DFT results

* PbHg₂ZnTeS₃ (#25): PBEsol cell volume 223.2 Å³, number of atoms in the cell 8
* TaVO₅ (#107): PBEsol cell volume (14 atoms) 237.7 Å³